{"compound": "cubic Pd3PtSi8", "space_group": "Pm-3m", "method": "SevenNet-0 (machine-learned potential)", "unit cell volume (12 atoms) [Å³]": 198.3}
{"compound": "orthorhombic SrYbAl3O7", "space_group": "Cmm2", "method": "r²SCAN", "cell volume [Å³]": 614.9, "number of atoms in the cell": 48}
{"compound": "tetragonal Sr2NaAuO4", "space_group": "P4/mmm", "method": "HSE06", "volume of the conventional unit cell (Z = 1) [Å³]": 118.6}
{"compound": "cubic W6NiGa", "space_group": "Pm-3", "method": "PBEsol", "unit cell volume (Z = 1) [Å³]": 118.7}
{"compound": "tetragonal Pb2Sn2SeS3", "space_group": "I4/mmm", "method": "r²SCAN", "cell volume V (16 atoms) [Å³]": 421.8}
{"compound": "chalcopyrite GaAlAs2", "space_group": "I-42d", "method": "vdW-DF3-opt1", "unit-cell volume [Å³]": 367.7, "number of formula units Z": 4}
{"compound": "monoclinic NaTl3V2Cl9", "space_group": "C2/m", "method": "r2SCAN+U+rVV10", "unit cell volume [Å³]": 739.8, "number of atoms in the cell": 30}
{"compound": "monoclinic Cr2OCl2", "space_group": "C2/m", "method": "r2SCAN+U", "unit-cell volume (Z = 2) [Å³]": 191.3}